Calculated properties

## tetragonal FePt2 in I41/amd, No. 141
PBEsol+SOC results
mean density of states in a window of roughly ±0.4 eV centred on E_F: 0.893 states/eV per atom
maximum site-projected spin moment: 2.952 μ_B
largest single-atom μ_orb (magnitude): 0.062 μ_B

## trigonal HfTiVN3 in P3m1, No. 156
MS-PBEl results
cell volume per atom: 10 Å³/atom

## orthorhombic Fe2Ni6P in Cmmm, No. 65
DFT (LDA) results
remark: the magnetic order is undecided
maximum on-site magnetic moment: 2.48 μ_B
saturation magnetisation μ_0M_s: 0.00 T
abs(P(E_F)): 0.00 %
energy of the lowest non-ferromagnetic order relative to the ferromagnetic state: -1 meV per magnetic atom

## orthorhombic Gd2RhAu in Amm2, No. 38
DFT-r2SCAN results
rhodium electric field gradient (V_zz): -3.46 ×10²¹ V/m²
asymmetry parameter of the electric field gradient at Rh: 0.31

## monoclinic TaMoC in C2/m, No. 12, interstitial Cl atom (Cl_i)
DFT-r2SCAN results
remark: with the framework broken
binding energy of an extra chlorine atom to the host lattice: -4.85 eV

## rhombohedral K2MnGeBr6 in R-3, No. 148
r²SCAN+U+rVV10 results
cell volume per atom: 30 Å³/atom

## tetragonal TlInTe2 in I4/mcm
rVV10 results
longitudinal sound speed: 2.48 km/s
shear wave velocity: 1.37 km/s
Θ_D: 139 K
experiment: Debye temperature 148 K (TlSe type)

## cubic MnS(100)/orthorhombic Ca2Si(001)
r²SCAN+rVV10 results
work of separation: 1.09 J m⁻²
shortest interatomic distance across the interface: 2.47 Å
interfacial dipole energy: 0.85 eV

## hexagonal Ti(10-10)/monoclinic Ga2O3(100) interface
r²SCAN+rVV10 with HSE06 band edges results
remark: this method failed a lab check: a barrier's change between two metals on one substrate
n-type Schottky barrier: 0.16 eV
p-type Schottky barrier: 4.00 eV

## Ca3ZnO4 in Pmn21
DFT-r2SCAN results
B/G: 3.09
longitudinal acoustic velocity: 6.31 km/s
S-wave velocity V_S: 3.00 km/s
Debye sound velocity v_D: 3.37 km/s
Θ_D: 406 K
κ_L,min: 1.1 W m-1 K-1

## cubic LaPd3(110)/tetragonal Mo5Ge3(110)
r²SCAN+rVV10 results
work of separation: 3.24 J m⁻²
shortest interatomic distance across the interface: 2.38 Å
contact potential difference: -0.665 eV

## monoclinic Tl2PdHgF6 in C2/m, No. 12
DFT-PBEsol results
hole effective mass m_h* harmonically averaged over directions: 1.352 mₑ

## La3AlTiTe7 in P63
r²SCAN with independent particles and HSE06's gap, at long wavelengths results
Δn(ω→0) in the IPA: 0.342
long-wavelength refractive index (IPA): 2.99

## orthorhombic ZrPt in Pnma, No. 62
DFT-r2SCAN results
average QTAIM charge of Zr: 1.78 e
average QTAIM charge of Pt: -1.78 e

## Cr2GaC MAX phase in P63/mmc, -1% biaxial strain in the (0001) plane
DFT (LDA) results
mean density of states in a window of roughly ±0.2 eV centred on E_F: 0.807 states/eV per atom

## Au, +3% uniaxial strain along [001], other dimensions held
DFT-PBEsol results
room-temperature resistivity: 3 μΩ-cm
experiment: unstrained Au (Fm-3m): resistivity 2.3 μΩ cm (298 K)